Compound; Space group; Functional; Remark; Result
CuSrOF; P4/nmm; SevenNet-0 (machine-learned potential); -; volume of the conventional unit cell (8 atoms) 113.1 Å³
rock-salt RbBr; Fm-3m; MS2; -; "volume of the conventional unit cell 328.6 Å³; number of formula units Z 4; volume per atom 41.08 Å³"
Cu4PtPd5; P4/mmm; DFT (r2SCAN); -; volume of the conventional unit cell (10 atoms) 136.2 Å³
antiperovskite PbSr3O; Pm-3m; DFT (r2SCAN); -; "volume of the conventional unit cell 137.8 Å³; number of atoms in the cell 5; volume per atom 27.57 Å³"
cubic CaCsBr3; -; DFT (r2SCAN); -; "volume of the conventional unit cell (5 atoms) 186.6 Å³; volume per atom 37.32 Å³"
TiNb3S8; C2/m; DFT (PBE); -; volume of the conventional unit cell (24 atoms) 487.5 Å³
ScSCl; P-6m2; r2SCAN+D3(BJ); -; "volume of the conventional unit cell 79.12 Å³; number of formula units Z 1"
Ga3InP3As; Amm2; DFT (r2SCAN); -; volume of the conventional unit cell (16 atoms) 355.2 Å³
Ni2FeNb2Ta4; I4/mcm; DFT (r2SCAN); -; "volume of the conventional unit cell 556.2 Å³; number of atoms in the cell 36; volume per atom 15.45 Å³"
InCsH4; F-43m; hybrid DFT (HSE06); -; volume of the conventional unit cell (24 atoms) 569.0 Å³
α-Ti; P63/mmc; DFT (PBE); -; volume of the conventional unit cell (2 atoms) 34.77 Å³
In3Pd2; P4/mbm; DFT (PBEsol); -; "volume of the conventional unit cell 189.4 Å³; number of atoms in the cell 10; volume per atom 18.94 Å³"
Y6C2SeS3; C2/m; DFT (r2SCAN); -; volume of the conventional unit cell (24 atoms) 485.8 Å³
SnS2; R-3m; r2SCAN+rVV10; -; "volume of the conventional unit cell (hexagonal axes) 209.7 Å³; number of atoms in the cell 9; volume per atom 23.30 Å³"
AlZnBS4; I-4; DFT (r2SCAN); -; "volume of the conventional unit cell (14 atoms) 262.2 Å³; volume per atom 18.73 Å³"
Sn3Si3C4Ge2; Pmm2; BEEF-vdW; -; "volume of the conventional unit cell 202.3 Å³; number of formula units Z 1"
AlMnLa2O6; R-3; r2SCAN+rVV10; -; "volume of the conventional unit cell (hexagonal axes) 341.7 Å³; number of formula units Z 3"
Al2W2Ti; P4/mbm; mBEEF; -; "volume of the conventional unit cell 150.9 Å³; number of atoms in the cell 10"
skutterudite Fe4BaSb12; -; DFT (r2SCAN); -; "volume of the conventional unit cell 792.5 Å³; number of atoms in the cell 34; volume per atom 23.31 Å³"
InAuK2Br6; Fm-3m; PET-OMAD-S (machine-learned potential); -; "volume of the conventional unit cell 1266 Å³; number of formula units Z 4"
KBa2SbO; P4/mmm; MACE-MPA-0+D3(BJ) (machine-learned potential); -; "volume of the conventional unit cell 152.0 Å³; number of atoms in the cell 5; volume per atom 30.40 Å³"
Cs2AgFeCl6; Fm-3m; r2SCAN+U+rVV10; -; "volume of the conventional unit cell 1058 Å³; number of formula units Z 4"
cubic Heusler GaMn3; -; DFT (r2SCAN); "not the ground state; doubtful"; "volume of the conventional unit cell 209.9 Å³; number of formula units Z 4; volume per atom 13.12 Å³"
isomertieite (Pd11Sb2As2); -; DFT (r2SCAN); -; "volume of the conventional unit cell (120 atoms) 1901 Å³; volume per atom 15.84 Å³"